Compound; Method; Remark; Result
PtSe₂(0001)/Ta₂Ni(110) junction; r2SCAN+rVV10; -; "work of separation 2.53 J m⁻²; smallest cross-interface atomic separation 2.53 Å; work function difference (film minus the substrate) 0.980 eV"
Fm-3m CaS(100) on Pnma SrZrO3(010); r2SCAN+rVV10; -; "work of separation 1.69 J m⁻²; smallest cross-interface atomic separation 2.43 Å; potential step due to the interface dipole 0.527 eV"
ScSb(100)/GaAs(110) junction; r2SCAN+rVV10; this method failed a lab check: work of separation; work of separation 0.57 J m⁻²
R-3m AgScO2(0001) on P63/mmc MoSe2(0001); r2SCAN+rVV10; -; "work of separation 0.87 J m⁻²; smallest cross-interface atomic separation 2.47 Å; potential step due to the interface dipole -0.20 eV"
CuGaO₂(112̄0)/MoSe₂(0001) junction; r2SCAN+rVV10; -; "work of separation 0.487 J m⁻²; smallest cross-interface atomic separation 2.90 Å; potential step due to the interface dipole 0.177 eV"
R-3m YOF(01-12) on P-3m1 Pr2O3(0001), fit 2; r2SCAN+rVV10; -; "work of separation 2.10 J m⁻²; smallest cross-interface atomic separation 2.32 Å; potential step due to the interface dipole 0.860 eV"
Fm-3m Al(100) on Pmna PdP2O6(210); r2SCAN+rVV10; this method failed a lab check: work of separation; work of separation 2.34 J m⁻²
Sr₃P₂O₈(011̄2)/InP(110) junction; r2SCAN+rVV10; -; "work of separation 0.495 J m⁻²; smallest cross-interface atomic separation 2.31 Å; potential step due to the interface dipole -1.46 eV"
Pb₃O₄(110)/AgBr(111) junction; r2SCAN+rVV10; -; "work of separation 0.501 J m⁻²; smallest cross-interface atomic separation 2.20 Å; potential step due to the interface dipole -1.33 eV"
LaCu₂(101̄1)/MoSe₂(0001) junction; r2SCAN+rVV10; this method failed a lab check: work of separation; work of separation 1.00 J m⁻²
Fm-3m CoSi2(111) on P4/mbm Ta3B2(100); r2SCAN+rVV10; -; "work of separation 4.75 J m⁻²; smallest cross-interface atomic separation 2.01 Å; work function difference (film minus the substrate) 1.64 eV"
YScO₃(110)/MgPdF₆(011̄2) junction; r2SCAN+rVV10; -; "work of separation 1.59 J m⁻²; smallest cross-interface atomic separation 1.97 Å; potential step due to the interface dipole -2.77 eV"
Cs₂ZrCl₆(100)/orthorhombic BiVO₄(010) junction; r2SCAN+rVV10; -; "work of separation 0.223 J m⁻²; smallest cross-interface atomic separation 3.07 Å; potential step due to the interface dipole -0.686 eV"
Bi₃Se₄(0001)/ilmenite-type CaSnO₃(0001) junction; r2SCAN+rVV10; this method failed a lab check: work of separation; work of separation 0.317 J m⁻²
hexagonal La(0001)/TiC(100) junction; r2SCAN+rVV10; -; "work of separation 2.24 J m⁻²; smallest cross-interface atomic separation 2.56 Å; work function difference (film minus the substrate) -1.23 eV"
ScAlN₂(110) [wurtzite (10-10)]/CaS(100) junction; r2SCAN+rVV10; -; "work of separation 0.893 J m⁻²; smallest cross-interface atomic separation 2.51 Å; potential step due to the interface dipole -0.325 eV"
Li(110)/Hf₅Ge₃(101̄0) junction; r2SCAN+rVV10; -; "work of separation 1.90 J m⁻²; smallest cross-interface atomic separation 2.56 Å; work function difference (film minus the substrate) -1.09 eV"
NdSb(100)/SnO₂(100) junction; r2SCAN+rVV10; this method failed a lab check: work of separation; work of separation 0.967 J m⁻²
TaSi₂(0001)/AgLaOS(102) junction; r2SCAN+rVV10; this method failed a lab check: work of separation; work of separation 1.58 J m⁻²
P4/nmm LaSF(001) on P63/mmc BN(0001); r2SCAN+rVV10; -; "work of separation 0.30 J m⁻²; smallest cross-interface atomic separation 3.43 Å; potential step due to the interface dipole 0.35 eV"
AlInP₂(100) [zincblende (110)]/PbZrO₃(001) junction; r2SCAN+rVV10; -; "work of separation 1.25 J m⁻²; smallest cross-interface atomic separation 1.75 Å; potential step due to the interface dipole 2.51 eV"
Hf₂Ge(101)/Cu(110) junction; r2SCAN+rVV10; -; "work of separation 3.28 J m⁻²; smallest cross-interface atomic separation 2.41 Å; work function difference (film minus the substrate) -1.02 eV"
In(101)/Ru(101̄0) junction, fit 3; r2SCAN+rVV10; -; "work of separation 3.08 J m⁻²; smallest cross-interface atomic separation 2.62 Å; work function difference (film minus the substrate) -0.929 eV"
β-W(100)/AgYTe₂(001) junction; r2SCAN+rVV10; this method failed a lab check: work of separation; work of separation 2.13 J m⁻²